Calculated properties

With r2SCAN and r2SCAN+rVV10, we obtain for In2ZnTeS3 (P1, #1) (remark: signs depend on the cell's orientation) a lattice-mediated part of the Pockels coefficient r63 of -1.25 pm/V, a lattice-mediated part of the Pockels coefficient r52 of -0.71 pm/V, a lattice-mediated part of the Pockels coefficient r41 of -0.62 pm/V, a lattice-mediated part of the Pockels coefficient r22 of -0.97 pm/V, a lattice-mediated part of the Pockels coefficient r11 of -0.50 pm/V and a lattice-mediated part of the Pockels coefficient r43 of -0.62 pm/V.
Calculations on ScAs3O9 (Cc, #9) with r²SCAN (remark: signs depend on the cell's orientation) yield a lattice-mediated part of the Pockels coefficient r42 of 1.00 pm/V, a lattice-mediated part of the Pockels coefficient r23 of 0.98 pm/V, a lattice-mediated part of the Pockels coefficient r11 of 0.63 pm/V, a lattice-mediated part of the Pockels coefficient r33 of -0.51 pm/V, a lattice-mediated part of the Pockels coefficient r13 of -0.50 pm/V and a lattice-mediated part of the Pockels coefficient r21 of 0.63 pm/V.
With r²SCAN, we obtain for strontium zinc oxide (P3121, #152) (remark: signs depend on the cell's orientation) a lattice-mediated part of the Pockels coefficient r11 of -2.02 pm/V and a lattice-mediated part of the Pockels coefficient r41 of 0.65 pm/V.
With r2SCAN and r2SCAN+rVV10, we obtain for MoSe2 (P-6m2) (remark: signs depend on the cell's orientation) a lattice-mediated part of the Pockels coefficient r22 of -0.04 pm/V.
Calculations on PrKSiS4 (P21, #4) with r2SCAN and r2SCAN+rVV10 (remark: signs depend on the cell's orientation) yield a lattice-mediated part of the Pockels coefficient r32 of 0.86 pm/V, a lattice-mediated part of the Pockels coefficient r12 of 0.95 pm/V, a lattice-mediated part of the Pockels coefficient r52 of -0.63 pm/V, a lattice-mediated part of the Pockels coefficient r22 of -0.24 pm/V, a lattice-mediated part of the Pockels coefficient r43 of 0.07 pm/V and a lattice-mediated part of the Pockels coefficient r61 of -0.04 pm/V.
Calculations on AsSe2 (C2, #5) with r2SCAN and r2SCAN+rVV10 (remark: signs depend on the cell's orientation) yield a lattice-mediated part of the Pockels coefficient r22 of 12.5 pm/V, a lattice-mediated part of the Pockels coefficient r12 of 2.68 pm/V, a lattice-mediated part of the Pockels coefficient r32 of 0.85 pm/V, a lattice-mediated part of the Pockels coefficient r43 of 0.59 pm/V, a lattice-mediated part of the Pockels coefficient r52 of 0.23 pm/V and a lattice-mediated part of the Pockels coefficient r41 of -0.05 pm/V.
Calculations on tungsten ditelluride (R3m, #160) with r2SCAN and r2SCAN+rVV10 (remark: signs depend on the cell's orientation) yield a lattice-mediated part of the Pockels coefficient r33 of 0.09 pm/V, a lattice-mediated part of the Pockels coefficient r22 of 0.08 pm/V, a lattice-mediated part of the Pockels coefficient r51 of 0.02 pm/V and a lattice-mediated part of the Pockels coefficient r13 of 0.01 pm/V.
Calculations on the barium calcium cadmium antimonide BaCaCdSb2 (Cmc21, #36) with r2SCAN and r2SCAN+rVV10 (remark: signs depend on the cell's orientation) yield a lattice-mediated part of the Pockels coefficient r51 of 0.20 pm/V, a lattice-mediated part of the Pockels coefficient r23 of 0.64 pm/V, a lattice-mediated part of the Pockels coefficient r13 of -0.19 pm/V, a lattice-mediated part of the Pockels coefficient r42 of 0.33 pm/V and a lattice-mediated part of the Pockels coefficient r33 of 0.36 pm/V.
Calculations on strontium tantalum oxynitride (Cc, #9) with r²SCAN (remark: signs depend on the cell's orientation) yield a lattice-mediated part of the Pockels coefficient r33 of 35.1 pm/V, a lattice-mediated part of the Pockels coefficient r11 of -29.1 pm/V, a lattice-mediated part of the Pockels coefficient r31 of -28.1 pm/V, a lattice-mediated part of the Pockels coefficient r51 of 25.2 pm/V, a lattice-mediated part of the Pockels coefficient r13 of 20.0 pm/V and a lattice-mediated part of the Pockels coefficient r21 of -18.9 pm/V.
With r²SCAN, we obtain for the barium calcium titanium oxide BaCaTi2O6 (Amm2, #38) (remark: signs depend on the cell's orientation) a lattice-mediated part of the Pockels coefficient r42 of -14.3 pm/V, a lattice-mediated part of the Pockels coefficient r51 of -14.2 pm/V, a lattice-mediated part of the Pockels coefficient r23 of -4.81 pm/V, a lattice-mediated part of the Pockels coefficient r13 of -4.56 pm/V and a lattice-mediated part of the Pockels coefficient r33 of -3.08 pm/V.
Calculations on Rb2TiSi6O15 (Cc) with r²SCAN (remark: signs depend on the cell's orientation) yield a lattice-mediated part of the Pockels coefficient r11 of -0.54 pm/V, a lattice-mediated part of the Pockels coefficient r21 of -0.51 pm/V, a lattice-mediated part of the Pockels coefficient r51 of 0.34 pm/V, a lattice-mediated part of the Pockels coefficient r31 of -0.26 pm/V, a lattice-mediated part of the Pockels coefficient r23 of 0.23 pm/V and a lattice-mediated part of the Pockels coefficient r62 of 0.21 pm/V.
Calculations on the indium aluminum nitride In3AlN4 (Cm, #8) with r²SCAN (remark: signs depend on the cell's orientation) yield a lattice-mediated part of the Pockels coefficient r21 of -0.95 pm/V, a lattice-mediated part of the Pockels coefficient r33 of -0.39 pm/V, a lattice-mediated part of the Pockels coefficient r23 of -0.48 pm/V, a lattice-mediated part of the Pockels coefficient r62 of -0.56 pm/V, a lattice-mediated part of the Pockels coefficient r13 of 1.09 pm/V and a lattice-mediated part of the Pockels coefficient r42 of -0.35 pm/V.
With r2SCAN and r2SCAN+rVV10, we obtain for Cu2GaAlTe4 (I-4) (remark: signs depend on the cell's orientation) a lattice-mediated part of the Pockels coefficient r41 of -0.30 pm/V, a lattice-mediated part of the Pockels coefficient r63 of -0.25 pm/V, a lattice-mediated part of the Pockels coefficient r51 of -0.10 pm/V and a lattice-mediated part of the Pockels coefficient r13 of -0.06 pm/V.
With r²SCAN, we obtain for wurtzite-derived Mg2PN3 (remark: signs depend on the cell's orientation) a lattice-mediated part of the Pockels coefficient r33 of -1.44 pm/V, a lattice-mediated part of the Pockels coefficient r13 of 0.44 pm/V, a lattice-mediated part of the Pockels coefficient r42 of 0.12 pm/V, a lattice-mediated part of the Pockels coefficient r23 of 0.45 pm/V and a lattice-mediated part of the Pockels coefficient r51 of 0.26 pm/V.
Calculations on the platinum gallium tantalum oxide PtGaTaO6 (P42nm, #102) with r²SCAN (remark: signs depend on the cell's orientation) yield a lattice-mediated part of the Pockels coefficient r33 of 1.72 pm/V, a lattice-mediated part of the Pockels coefficient r13 of 0.02 pm/V and a lattice-mediated part of the Pockels coefficient r51 of -0.06 pm/V.
With r²SCAN, we obtain for the magnesium cadmium sulfide Mg4CdS5 (P3m1, #156) (remark: signs depend on the cell's orientation) a lattice-mediated part of the Pockels coefficient r33 of -1.12 pm/V, a lattice-mediated part of the Pockels coefficient r22 of 0.37 pm/V, a lattice-mediated part of the Pockels coefficient r13 of 0.10 pm/V and a lattice-mediated part of the Pockels coefficient r51 of 0.14 pm/V.
With r²SCAN, we obtain for TTCP (tetracalcium phosphate) (remark: signs depend on the cell's orientation) a lattice-mediated part of the Pockels coefficient r41 of 0.46 pm/V, a lattice-mediated part of the Pockels coefficient r22 of -0.44 pm/V, a lattice-mediated part of the Pockels coefficient r43 of -0.27 pm/V, a lattice-mediated part of the Pockels coefficient r61 of 0.10 pm/V, a lattice-mediated part of the Pockels coefficient r12 of 0.07 pm/V and a lattice-mediated part of the Pockels coefficient r63 of -0.01 pm/V.
With r²SCAN, we obtain for the Zr-Fe-Pd-Bi compound Zr2FePdBi2 (I-42d, #122) (remark: signs depend on the cell's orientation) a lattice-mediated part of the Pockels coefficient r63 of 2.37 pm/V and a lattice-mediated part of the Pockels coefficient r41 of 1.13 pm/V.
Calculations on copper(I) sulfide (P43212, #96) with r²SCAN (remark: signs depend on the cell's orientation) yield a lattice-mediated part of the Pockels coefficient r41 of 0.34 pm/V.
Calculations on BaSbAsO6 (P312, #149) with r²SCAN (remark: signs depend on the cell's orientation) yield a lattice-mediated part of the Pockels coefficient r22 of -0.16 pm/V and a lattice-mediated part of the Pockels coefficient r41 of 0.01 pm/V.
With r²SCAN, we obtain for Be2TeS (I-42d, #122) (remark: signs depend on the cell's orientation) a lattice-mediated part of the Pockels coefficient r63 of -0.80 pm/V and a lattice-mediated part of the Pockels coefficient r41 of -0.73 pm/V.